| crystal | symmetry | system | method | cleavage energy Ecl [J/m²] |
|---|---|---|---|---|
| monoclinic ZrSn2S6 | C2/m, No. 12 | nanosheet, 2 layers | LDA | 0.24 |
| Janus SnSSe | - | nanosheet, 2 layers | PET-MAD-S 1.6+D3(BJ) (machine-learned potential) | 0.31 |
| trigonal MoSSe | P-3m1, No. 164 | nanosheet, 3 layers | PET-MAD-S 1.6+D3(BJ) (machine-learned potential) | 0.45 |
| orthorhombic germanium monosulfide | - | nanosheet, 2 layers | optB88-vdW | 0.58 |
| 3R graphite (carbon) | - | nanosheet, 1 layer | rev-vdW-DF2 | 0.36 |
| rhombohedral B4N3P | R-3m, No. 166 | nanosheet, 5 layers | PET-MAD-S 1.6+D3(BJ) (machine-learned potential) | 0.29 |
| orthorhombic BN (boron nitride) | Fmm2, No. 42 | nanosheet, 4 layers | LDA | 0.17 |
| β-GaSe | P63/mmc | sheet, 3 layers | PBE+D3(BJ) | 0.30 |
| orthorhombic Ge2SSe | Pmc2_1, No. 26 | nanosheet, 4 layers | LDA | 0.52 |
| trigonal WSSe | P3m1, No. 156 | nanosheet, 4 layers | PBE+D3(BJ) | 0.65 |
| monoclinic Mo3Se5Te | Cm, No. 8 | nanosheet, 1 layer | PET-OMAD-S+D3(BJ) (machine-learned potential) | 0.89 |
| trigonal PtS2 (platinum disulfide) | P-3m1, No. 164 | nanosheet, 3 layers | PBE+D3(BJ) | 0.62 |